DFT results

formula & symmetry & case & theory & remark & result \\
\hline
β-Mo₂N(101) on fluorite CaF₂(111) & - & - & r²SCAN+rVV10 with HSE06 band edges & this method failed a lab check: a barrier's change between two metals on one substrate & electron barrier 2.39 eV; hole barrier 7.10 eV \\
LuCr₀.₂₅Ni₀.₇₅O₃ & P2₁/c, monoclinic & disordered solid solution & r²SCAN+U & - & formation energy -2.66 eV/atom \\